## Zr₂Ni₆Zn (No. 12)
r²SCAN results
color coordinate L*: 80
colour parameter a*: 4
CIELAB b*: 1
C* (CIELAB color): 4

## Ba3Al2N4 (Pnna), neutral N vacancy, site 8e at 0.04 0.1 0.67, N-rich
r²SCAN results
energy of formation with atoms fixed at their unrelaxed positions: 3.83 eV
change in net magnetic moment: 1 μB

## La₄PtPSe₂ (No. 10)
r²SCAN+rVV10 results
real permittivity ε′ at 633 nm: 3.4
imaginary dielectric function ε_2(633 nm): 3.3

## type-II clathrate Ge (Fd-3m), at 600 K
r²SCAN results
3rd-order/2nd-order force ratio in percent for thermal displacements with classical statistics: 21
4ph percentage of the scattering rate of heat-carrying modes: 10
coherences' conductivity κ_C as a percentage of total lattice thermal conductivity: 2

## MgIrPtGa (No. 216)
r²SCAN results
R at λ = 450 nm: 44 %
R at λ = 550 nm: 52 %
R at λ = 633 nm: 55 %
R at λ = 650 nm: 56 %

## Sr₂Ir₅Ge₄ (No. 69), neutral vacancy on the Sr sublattice, supercell size: 33 atoms, reference: pure elements
GGA-PBEsol results
E_f: 3.6 eV

## InBi (102)/YScO₃ (110) interface
r²SCAN+rVV10 results
remark: this method failed a lab check: work of separation
interface separation energy: 0.65 J/m²

## Na₂AgAsO₄ (No. 31)
r²SCAN shifted to the HSE06 gap results
photon energy hν at the 1 per micron onset of direct absorption: 3.85 eV
calculated onset energy in excess of the band gap E_g: 0.56 eV
photon energy hν at the 10 per micron onset of direct absorption: 5.64 eV
direct absorption coefficient at 589 nm: 0.00 per μm
ideal PCE at 0.5 μm absorber thickness (direct transitions only): 0.3 %

## ScCo₃As₂ (No. 12)
r²SCAN results
Sc 3d orbital occupancy per atom: 2.0
centre of gravity of the occupied Sc 3d states with respect to the Fermi energy: -2.53 eV
Co 3d orbital occupancy per atom: 8.0
centre of gravity of the occupied Co 3d states with respect to the Fermi energy: -1.87 eV
As 4s orbital occupancy per atom: 1.6
centre of gravity of the occupied As 4s states with respect to the Fermi energy: -12.57 eV

## Cs₂In₂(Te₄O₁₀)(TeO₃)₂ (012) (No. 2), terminated by O over half a layer of Te and Cs, from the bulk band edges
r²SCAN results
surface ionization potential: 6.1 eV

## Mn₅Sn (No. 189)
r²SCAN results
net spin moment: 0.0 Bohr magnetons per atom

## Hf₂TiNi₄Sb₄ (No. 121), hole-type charge carriers
HSE06 + SOC results
(S²σ/τ)_max at T = 300 K: 14 ×10¹⁰ W/(m K² s)
(S²σ/τ)_max at T = 600 K: 38 ×10¹⁰ W/(m K² s)
(S²σ/τ)_max at T = 900 K: 61 ×10¹⁰ W/(m K² s)

## Ag2SnBr6 (R-3), at 4 GPa
DD-RSH-CAM results
calculated smallest direct gap: 3.318 eV

## CaBi₂SnO₈ (No. 65)
r²SCAN results
mean onsite force constant of the calcium atoms: 181 N/m
mean onsite force constant of the bismuth atoms: 406 N/m
mean onsite force constant of the tin atoms: 354 N/m
mean onsite force constant of the oxygen atoms: 184 N/m

## vanadium(III) oxyfluoride (VOF) (No. 65)
r²SCAN+U results
net spin moment: 0.0 Bohr magnetons per atom

## SrNiPd₄Zn₄ (No. 83)
r²SCAN results
G: 23 GPa
modulus of elasticity in tension: 64 GPa

## NpCu₂Ge₂ (No. 139), 237Np Mössbauer parameters
r²SCAN results
δ_IS (Np, rel. to NpAl₂): 21 mm/s

## Sr2CuRhO6 (I4/m)
r²SCAN results
average spin moment m_s per Cu site including the moments it induces: 1.42 μB
average spin moment m_s per Rh site including the moments it induces: 2.57 μB

## Pt₈Ag (No. 139)
EAM (force field) results
C44: 79.40 GPa
ν_H: 0.391
longitudinal sound velocity v_l (polycrystalline): 4.165 km/s
transverse wave speed c_T in a polycrystalline solid: 1.761 km/s
Debye temperature from elastic wave velocities: 240.0 K

## Cu₂Si (No. 63)
N12 results
formation energy from the elements: -0.1 eV atom⁻¹

## SrCaAg (No. 63)
GGA-PBEsol results
mean density of states in a window of roughly ±0.4 eV centred on E_F: 0.888 states/eV per atom

## Ca₄Rh₃C₅ (No. 12)
r²SCAN results
calculated band gap: 0.0 eV

## CoVS₂ (No. 62)
r²SCAN results
density of electronic states at ε_F: 0.38 per eV per atom

## KZnBi (P63/mmc)
r²SCAN+rVV10 results
interband imaginary permittivity ε″ at 0.5 eV: 12
interband imaginary permittivity ε″ at 0.75 eV: 7.6
interband imaginary permittivity ε″ at 1 eV: 5.7
interband imaginary permittivity ε″ at 1.25 eV: 4.8
interband imaginary permittivity ε″ at 1.5 eV: 4.2
interband imaginary permittivity ε″ at 2 eV: 4.9

## Cd(HSO₄)₂ (No. 14)
r²SCAN+rVV10 results
in-plane electron effective mass: 0.60 m₀
electron DOS effective mass: 0.63 m₀
conduction band effective density of states N_c at 300 K: 1.3e+19 cm⁻³
energy separation between the two lowest conduction bands: 0.39 eV
hole effective mass m_h*: 12 m₀
in-plane hole effective mass m*_h,∥: 8.5 m₀

## RhPt₅B₃ (No. 12)
r²SCAN results
ratio of absorption cross-section to particle volume for a small sphere suspended in water at wavelengths of 400 to 700 nm: 17 μm²/μm³
ratio of absorption cross-section to particle volume for a small sphere suspended in water at wavelengths of 700 to 1350 nm: 5.1 μm²/μm³

## Y₂Sc₅Ni₃ (No. 36)
r²SCAN results
maximum spin moment within an atomic sphere: 0.18 μB

## KErO₂ (No. 166), substitutional Ba on the K site, in the growth regime where the defect forms most readily
r²SCAN with HSE06 band edges results
remark: further charges may be stable
midgap formation energy: -0.32 eV

## SrCaSiO4 (Cmcm)
r²SCAN results
CBM effective mass: 0.59 m₀

## In0.889Al0.111As (F-43m), random alloy
r²SCAN+rVV10 results
volume: 27 Å^3/atom

## Mo₂RuB₂ (No. 58), Si in dilute solid solution
r²SCAN results
remark: it replaces B
enthalpy of dissolution per solute atom at saturation: 2.04 eV
ΔV: 7.5 Å³ per solute atom

## Sr₂Ir₂Si₂B (No. 12)
r²SCAN results
G: 41.7 GPa
modulus of elasticity in tension: 104 GPa
negative ratio of transverse to axial strain: 0.25
ρ: 7.28 g/cm3
bulk modulus of elasticity: 62.0 GPa
universal anisotropy: 1.6